CsLi2I2Cl [Cmcm]
functional: r2SCAN+rVV10
field gradient Vzz (Cs): 3.96 ×10²¹ V/m²
field gradient's asymmetry (Cs): 0.02
quadrupole coupling size (Cs): 0.328 MHz
highest NQR line (Cs): 0.070 MHz
field gradient Vzz (Li): 0.044 ×10²¹ V/m²
field gradient's asymmetry (Li): 0.37

Ca2MgZn4Si3 [P-4m2]
functional: DFT-r2SCAN
states at the Fermi level: 0.19 per eV per atom

amorphous Al85Hf15 oxide
functional: r2SCAN+rVV10
remark: a learned potential made the glass; this method failed its lab check; its conductivities tend to be low
Allen-Feldman thermal conductivity (100 K): 0.465 W/(m K)
Allen-Feldman thermal conductivity (150 K): 0.748 W/(m K)
Allen-Feldman thermal conductivity (200 K): 0.972 W/(m K)
Allen-Feldman thermal conductivity (250 K): 1.14 W/(m K)
Allen-Feldman thermal conductivity (400 K): 1.42 W/(m K)
Allen-Feldman thermal conductivity (500 K): 1.52 W/(m K)

Zr3NiRhPdAl3 [P-6]
functional: DFT-r2SCAN
remark: metallic, and in good metals electrons carry most of the heat
electronic thermal conductivity by Wiedemann Franz at 300 K: 17 W/(m K)
bulk over shear modulus: 2.34
longitudinal sound speed: 5.90 km/s
transverse sound speed: 3.08 km/s
mean sound speed: 3.44 km/s
Debye temperature: 399 K
minimum lattice thermal conductivity: 1.0 W/(m K)

Ba2InGe [Amm2]
functional: DFT-r2SCAN
field gradient Vzz (In): -5.49 ×10²¹ V/m²
field gradient's asymmetry (In): 0.34
quadrupole coupling size (In): 102 MHz
highest NQR line (In): 16.9 MHz
field gradient Vzz (Ge): -5.63 ×10²¹ V/m²
field gradient's asymmetry (Ge): 0.75

La2PdSn3 [Pmm2]
functional: DFT-r2SCAN
formation energy: -0.84 eV/atom

Pd7Cd [Fm-3m]
functional: DFT-PBEsol
density of states within about 0.2 eV of the Fermi level: 1.447 states/eV per atom
shear modulus (Hill average): 52.82 GPa
Young's modulus (Hill average): 144.8 GPa
elastic constant C11: 226.5 GPa
elastic constant C12: 166.2 GPa
elastic constant C44: 76.85 GPa

C2H18F6N8O2Si [P-1]
functional: DFT-HSE06
calculated band gap: 6.83 eV

Mo3Co [Pm-3n]
functional: DFT-r2SCAN
formation energy: 0.11 eV/atom

melt-quenched amorphous Sn25.9Mg11.1O63
functional: r2SCAN+rVV10
remark: a learned potential made the glass
mean Born charge (Mg): 2.15 e
mean Born charge (O): -2.02 e
mean Born charge (Sn): 3.99 e

2H-WSe2
functional: r2SCAN + spin-orbit coupling
remark: The undoped crystal's own electrons and holes change the coefficient by 10 μV/K or more up to 10¹⁸ per cm³ at 900 K, and the second set's often at heavier doping and lower temperature too. Those values hang on the gap, and on giving electrons and holes the same relaxation time. r2SCAN usually makes a gap too narrow. HSE06 gives these bands a gap of 1.40 eV
undoped Seebeck coefficient (a, 600 K): -126 μV/K
undoped Seebeck coefficient (a, 900 K): -66 μV/K
undoped Seebeck coefficient (c, 600 K): -316 μV/K
undoped Seebeck coefficient (c, 900 K): -222 μV/K

LaHfP2 [R-3m]
functional: DFT-r2SCAN
density of states within about 0.2 eV of the Fermi level: 0.353 states/eV per atom
mean Fermi velocity: 6.730 10⁵ m/s
shear modulus (Hill average): 67.54 GPa
Young's modulus (Hill average): 168.1 GPa
elastic constant C11: 189.3 GPa
elastic constant C12: 53.60 GPa

YPd2Ga [Fm-3m]
functional: DFT-PBEsol
resistivity times mean free path, ρλ (mean over directions): 10.20 10⁻¹⁶ Ω m²

Ag2BeGeSe4 (103) [I-42m]
functional: r2SCAN+rVV10
surface energy: 0.51 J/m2

V4W3Cr [P4/mmm], neutral point defect Cr_V (8-fold site), supercell size: 32 atoms
functional: DFT (LDA)
density of states within about 0.4 eV of the Fermi level: 0.863 states/eV per atom

melt-quenched amorphous Ti17.1Lu14.3Zr4.3O64.3
functional: r2SCAN+rVV10
remark: a learned potential made the glass
harmonic heat capacity (500 K): 0.470 J/(g K)
harmonic heat capacity (600 K): 0.486 J/(g K)

ZrTe5 [Cm], electrons
functional: HSE06 + spin-orbit coupling
highest power factor over relaxation time (300 K): 12 ×10¹⁰ W/(m K² s)
highest power factor over relaxation time (600 K): 35 ×10¹⁰ W/(m K² s)
highest power factor over relaxation time (900 K): 58 ×10¹⁰ W/(m K² s)

PrAuSn [P63/mmc]
functional: DFT-r2SCAN
bulk modulus: 78 GPa

Ta2Nb3Fe [Cmmm]
functional: DFT-r2SCAN
nearest neighbours (Ta–Fe): 2.68 Å
nearest neighbours (Nb–Nb): 2.72 Å

MgAlCrO4 spinel (001) [Imma], terminated by half a layer of Al2O4, with Mg beneath, from the bulk band edges
functional: DFT-HSE06
surface ionization energy: 8.38 eV

Mg4Sn3GeAs8 [P1], +1% uniaxial strain along [001]
functional: PET-OMat-S (machine-learned potential)
energy relative to the unstrained cell: 0.444 meV/atom
uniaxial stress, positive in tension: 0.533 GPa

WNi5Rh2 [C2/m]
functional: DFT-r2SCAN
states at Fermi level with spin-orbit coupling: 0.95 per eV per atom
cohesive energy with spin-orbit coupling: 5.13 eV/atom

CuScS2 [C2/m]
functional: DFT-r2SCAN
electron density of states mass: 3.4 m_e
effective density of conduction states at 300 K: 1.5e+20 per cm³
distance to the next conduction band: 0.21 eV
hole mass: 0.85 m_e
hole density of states mass: 1.3 m_e
effective density of valence states at 300 K: 3.6e+19 per cm³

DyAuTl2 [I4/mmm]
functional: DFT-r2SCAN
shear modulus: 21 GPa
Young's modulus: 56 GPa

Ca3PbF8 [Pm-3m]
functional: DFT-r2SCAN
static dielectric constant: 10.2

V2WO8 [Cm], point defect F_O, 2a (0.0, 0, 0.62)
functional: r2SCAN with HSE06 band edges
remark: further charges may be stable
emission width at 300 K (hole capture at charge 0): 0.55 eV

MgRhZn [Amm2]
functional: DFT-r2SCAN
calculated band gap: 0.00 eV

LiMgAlMo3O12 [Pna21]
functional: DFT-HSE06
calculated least direct gap: 5.51 eV
calculated band gap with spin-orbit coupling: 5.47 eV
density: 3.27 g/cm³
energy above competing phases: 8 meV/atom

Ta3Se4 [C2/m]
functional: DFT-r2SCAN
resistivity times mean free path along worst axis: 55.5 ×10⁻¹⁶ Ω m²

Co2Fe3V(PO4)6 [P1]
functional: r2SCAN+U
energy above hull: 28 meV/atom
density: 3.50 g/cm³

WMo3S6Te2 [P3m1], +1.2% biaxial strain in the (0001) plane
functional: rVV10
lowest optical phonon at the zone centre (negative if imaginary): 16.41 cm⁻¹

Na3YbCl6 [R3]
functional: r2SCAN+rVV10 shifted to the HSE06 gap
onset of direct absorption at 1 per μm: 3.74 eV
calculated onset above band gap: 0.04 eV
onset of direct absorption at 10 per μm: 3.92 eV
direct absorption at 589 nm: 0.00 per μm
efficiency of an ideal solar cell 0.5 μm thick by direct absorption: 0.4 %